First-principles data

With DFT-r2SCAN, we obtain for Sr2Au3In5 (space group Cmc21) a volume of the conventional unit cell of 979.6 Å³ and a number of formula units Z of 4. With DFT-r2SCAN, we obtain for MgIrSn2 (space group Cmcm) a volume of the conventional unit cell (16 atoms) of 326.5 Å³ and a volume per atom of 20.41 Å³. With DFT-r2SCAN, we obtain for K2LiScH6 (space group Fm-3m) a volume of the conventional unit cell of 557.2 Å³, a number of atoms in the cell of 40 and a volume per atom of 13.93 Å³. Calculations on TaSi₂P₄ (space group R3m) with r2SCAN+rVV10 yield a volume of the conventional unit cell (hexagonal axes, 42 atoms) of 808.9 Å³ and a volume per atom of 19.26 Å³.